First-principles data

Formula & Space group & Case & Method & Remark & Result \\
\hline
orthorhombic Fe5Ni5Si6 & Amm2 & double counting: fixed, bands: r2scan, kelvin: 600 & r2SCAN+DMFT at 600 K with a fixed double counting, paramagnetic & - & DMFT bandgap E_g in the PM phase 0.0 eV; largest persistent on-site moment along one axis in the paramagnetic DMFT solution 0.95 μB; maximum DMFT instantaneous local moment √⟨m_z²⟩ 1.92 μB \\
hexagonal Nd3Lu3CrSbTe & P-6 & double counting: fixed, bands: r2scan, kelvin: 600 & r2SCAN+DMFT at 600 K with a fixed double counting, paramagnetic & 4f levels left out; 4f moments left out & DMFT bandgap E_g in the PM phase 0.0 eV; m*/m_DFT from DMFT 1.18; Sommerfeld constant per formula unit calculated within DMFT 26.3 mJ/(mol K²); largest persistent on-site moment along one axis in the paramagnetic DMFT solution 0.84 μB; maximum DMFT instantaneous local moment √⟨m_z²⟩ 2.35 μB \\
FeCoSi & C2/m & double counting: fixed, bands: pbesol, kelvin: 600 & PBEsol+DMFT at 600 K with a fixed double counting, paramagnetic & - & DMFT bandgap E_g in the PM phase 0.0 eV; largest persistent on-site moment along one axis in the paramagnetic DMFT solution 2.37 μB; maximum DMFT instantaneous local moment √⟨m_z²⟩ 2.61 μB \\
MAX-phase Mn2GaC & - & - & PBEsol+DMFT at 600 K with a fixed double counting, paramagnetic & - & DMFT bandgap E_g in the PM phase 0.0 eV; maximum DMFT instantaneous local moment √⟨m_z²⟩ 2.47 μB; largest persistent on-site moment along one axis in the paramagnetic DMFT solution 1.68 μB \\
orthorhombic Ti3Ta3Mn6Ge5Si & Amm2 & - & r2SCAN+DMFT at 600 K with a fixed double counting, paramagnetic & - & DMFT bandgap E_g in the PM phase 0.0 eV; maximum DMFT instantaneous local moment √⟨m_z²⟩ 2.19 μB; largest persistent on-site moment along one axis in the paramagnetic DMFT solution 0.96 μB \\
monoclinic OsTcTe4 & P2_1/c & u: 4.2, j: 0.1, double counting: fixed, kelvin: 600 & PBEsol+DMFT at 600 K with U = 4.2 eV, J = 0.1 eV and a fixed double counting, paramagnetic & - & DMFT bandgap E_g in the PM phase 0.0 eV; m*/m_DFT from DMFT 1.40; Sommerfeld constant per formula unit calculated within DMFT 29.7 mJ/(mol K²); largest persistent on-site moment along one axis in the paramagnetic DMFT solution 0.50 μB; maximum DMFT instantaneous local moment √⟨m_z²⟩ 1.60 μB \\
MnSn & P4/nmm & double counting: fixed, bands: r2scan, kelvin: 600 & r2SCAN+DMFT at 600 K with a fixed double counting, paramagnetic & - & DMFT bandgap E_g in the PM phase 0.0 eV; long-lived local magnetic moment (DMFT) 3.37 μB; maximum DMFT instantaneous local moment √⟨m_z²⟩ 3.55 μB \\
tetragonal Cu6Ni2Al3GeS12 & I-4 & double counting: fixed, bands: pbesol, kelvin: 600 & PBEsol+DMFT at 600 K with a fixed double counting, paramagnetic & - & DMFT bandgap E_g in the PM phase 0.0 eV; m*/m_DFT from DMFT 1.51; Sommerfeld constant per formula unit calculated within DMFT 77.4 mJ/(mol K²); largest persistent on-site moment along one axis in the paramagnetic DMFT solution 0.66 μB; maximum DMFT instantaneous local moment √⟨m_z²⟩ 1.13 μB \\